Simulation summary

At the DFT (r2SCAN) level, Cr8MnAg3S16 [R3m, No. 160] shows an elastic stiffness C11 of 124 GPa, an elastic stiffness C12 of 71.7 GPa, an elastic stiffness C13 of 67.3 GPa, an elastic stiffness C33 of 128 GPa, an elastic stiffness C44 of 22.1 GPa and an elastic stiffness C14 of -5.4 GPa.
According to r²SCAN+rVV10, Rh(111) on Ca-ended CaSnO3(010) (orthorhombic perovskite structure) (remark: this method failed a lab check: a work of adhesion's change between two substrates) has an ideal work of separation of 1.25 J/m², a work of adhesion (limited to the metal's work of cohesion) of 1.25 J/m² and a contact angle (CA) of 122 deg.
At the evGW0@PBEsol level, Sn2ZnO5 [C2/c, No. 15] (on the lattice of ZnGe2O5) shows a calculated lowest direct bandgap of 3.776 eV.
At the DFT (r2SCAN) level, GaRh3CaSi [P-6m2, No. 187] shows a Ca 3d projected DOS at the Fermi level (states/eV per Ca atom) of 0.15, a Rh 4d projected DOS at the Fermi level (states/eV per Rh atom) of 0.47, a Ga 4s projected DOS at the Fermi level (states/eV per Ga atom) of 0.052, a Ga 4p projected DOS at the Fermi level (states/eV per Ga atom) of 0.35 and a Si 3p projected DOS at the Fermi level (states/eV per Si atom) of 0.32.
According to DFT (r2SCAN), AlPdRhNi [F-43m, No. 216] has a dNN(Ni–Pd) of 2.57 angstrom, a dNN(Ni–Rh) of 2.57 angstrom and a dNN(Rh–Al) of 2.57 angstrom.
At the DFT (r2SCAN) level, PdNi3La2As4 [P-4m2, No. 115] shows an elastic stiffness C11 of 186 GPa, an elastic stiffness C12 of 84.5 GPa, an elastic stiffness C13 of 90.4 GPa, an elastic stiffness C33 of 197 GPa, an elastic stiffness C44 of 62.6 GPa and an elastic stiffness C66 of 42.4 GPa.
According to PBEsol+DMFT, Au2Nb [I4/mmm, No. 139] has a calculated VBM–CBM gap of 0.00 eV.
According to DFT (r2SCAN), TaYYb2O7 [Cmcm, No. 63] has an average Yb Bader charge of 2.16 e, an average Y Bader charge of 2.28 e, an average Ta Bader charge of 3.04 e and an average O Bader charge of -1.38 e.